Computed values

bilayer with gallium(II) sulfide on top of WSi2N4
functional: r²SCAN+rVV10 with HSE06 band edges
remark: this method failed a lab check: barrier for holes
valence-band offset (WSi2N4 minus GaS): 1.126 eV

ZrSe2 on PtSe2
functional: r²SCAN+rVV10 with HSE06 band edges
remark: this method failed a lab check: barrier for holes
valence-band offset (PtSe2 minus ZrSe2): 0.0894 eV

bilayer with MoSeTe on top of gallium(II) sulfide
functional: r²SCAN+rVV10 with HSE06 band edges
remark: this method failed a lab check: barrier for holes
valence-band offset (GaS minus MoSeTe): -1.824 eV

bilayer with PtTeSe on top of zirconium diselenide
functional: r²SCAN+rVV10 with HSE06 band edges
remark: this method failed a lab check: barrier for holes
valence-band offset (ZrSe2 minus PtTeSe): -0.298 eV

bilayer with HfSSe on top of platinum ditelluride
functional: r²SCAN+rVV10 with HSE06 band edges
remark: unreliable, as it has next to no gap; this method failed a lab check: barrier for holes
valence-band offset (PtTe2 minus HfSSe): 1.40 eV

bilayer with cadmium iodide on top of hafnium trisulfide
functional: r²SCAN+rVV10 with HSE06 band edges
remark: this method failed a lab check: barrier for holes
valence-band offset (HfS3 minus CdI2): 0.0883 eV

bilayer with hafnium diselenide on top of phosphorene
functional: r²SCAN+rVV10 with HSE06 band edges
remark: this method failed a lab check: barrier for holes
valence-band offset (phosphorene minus HfSe2): 0.462 eV

GaSe on MoSeS
functional: r²SCAN+rVV10 with HSE06 band edges
remark: this method failed a lab check: barrier for holes
valence-band offset (MoSeS minus GaSe): 0.059 eV

bilayer with Sb2Te2Se on top of molybdenum disulfide
functional: r²SCAN+rVV10 with HSE06 band edges
remark: this method failed a lab check: barrier for holes
valence-band offset (MoS2 minus Sb2Te2Se): -0.982 eV

bilayer with scandium oxybromide on top of tin diselenide
functional: r²SCAN+rVV10 with HSE06 band edges
remark: this method failed a lab check: barrier for holes
valence-band offset (SnSe2 minus ScOBr): 1.61 eV

MoSe2 on PtSe2
functional: r²SCAN+rVV10 with HSE06 band edges
remark: this method failed a lab check: barrier for holes
valence-band offset (PtSe2 minus MoSe2): -0.194 eV

bilayer with antimony triiodide on top of gallium selenide
functional: r²SCAN+rVV10 with HSE06 band edges
remark: this method failed a lab check: barrier for holes
valence-band offset (GaSe minus SbI3): 0.108 eV

bilayer with zirconium diselenide on top of MoxW1−xTe2 (x = 0.5)
functional: r²SCAN+rVV10 with HSE06 band edges
remark: unreliable, as it has next to no gap; this method failed a lab check: barrier for holes
valence-band offset (Mo0.5W0.5Te2 minus ZrSe2): 0.924 eV

bilayer with PtTeSe on top of gallium(II) sulfide
functional: r²SCAN+rVV10 with HSE06 band edges
remark: this method failed a lab check: barrier for holes
valence-band offset (GaS minus PtTeSe): -1.211 eV

bilayer with tungsten diselenide on top of hafnium disulfide
functional: r²SCAN+rVV10 with HSE06 band edges
remark: this method failed a lab check: barrier for holes
valence-band offset (HfS2 minus WSe2): -1.61 eV

MoSe2 on GeH
functional: r²SCAN+rVV10 with HSE06 band edges
remark: this method failed a lab check: barrier for holes
valence-band offset (GeH minus MoSe2): 0.502 eV

bilayer with tungsten ditelluride on top of PtTeSe
functional: r²SCAN+rVV10 with HSE06 band edges
remark: this method failed a lab check: barrier for holes
valence-band offset (PtTeSe minus WTe2): -0.666 eV

HfS2 on ZrSSe
functional: r²SCAN+rVV10 with HSE06 band edges
remark: this method failed a lab check: barrier for holes
valence-band offset (ZrSSe minus HfS2): 0.548 eV

bilayer with In2Se3-tet on top of tin diselenide
functional: r²SCAN+rVV10 with HSE06 band edges
remark: unreliable, as it has next to no gap; this method failed a lab check: barrier for holes
valence-band offset (SnSe2 minus In2Se3-tet): -0.956 eV

bilayer with MoxW1−xTe2 (x = 0.25) on top of molybdenum diselenide
functional: r²SCAN+rVV10 with HSE06 band edges
remark: this method failed a lab check: barrier for holes
valence-band offset (MoSe2 minus Mo0.25W0.75Te2): -0.727 eV

bilayer with magnesium chloride on top of WTeSe
functional: r²SCAN+rVV10 with HSE06 band edges
remark: this method failed a lab check: barrier for holes
valence-band offset (WTeSe minus MgCl2): 3.84 eV

bilayer with BiITe on top of molybdenum ditelluride
functional: r²SCAN+rVV10 with HSE06 band edges
remark: this method failed a lab check: barrier for holes
valence-band offset (MoTe2 minus BiITe): 0.679 eV

bilayer with tin diselenide on top of molybdenum disulfide
functional: r²SCAN+rVV10 with HSE06 band edges
remark: this method failed a lab check: barrier for holes
valence-band offset (MoS2 minus SnSe2): 0.271 eV